| Formula | Space group | Case | Theory | Result |
|---|---|---|---|---|
| ordered PtGe0.25Si0.75 | Pm | - | r2SCAN | mean interband ε2 from 800 to 2500 nm 17 |
| C8H6MoO3 | P21/c | - | r2SCAN+rVV10 | volume 11.4 Å³/atom |
| La6Ge2PS3 | C2/m | V_Ge⁰ defect, Ge-rich | r2SCAN+rVV10 | defect formation energy 2.41 eV |
| Ta2NiIr | I4/mmm | - | r2SCAN | quadrupole coupling size (Ni) 9.31 MHz; highest NQR line (Ni) 4.66 MHz |
| Tl2PdF8 | C2/m | - | HSE06 | calculated band gap 1.80 eV |
| Cu2ZnO4 | I41/amd | 600 K | r2SCAN | lattice thermal conductivity (a) 16 W/(m K); lattice thermal conductivity (b) 16 W/(m K); lattice thermal conductivity (c) 3.2 W/(m K) |
| UMnAsN | P4/nmm | - | r2SCAN | energy of formation -1.18 eV/atom |
| NiAuF | Cmc21 | (021) face, terminated by Au over Au and Ni | r2SCAN | work function 4.30 eV |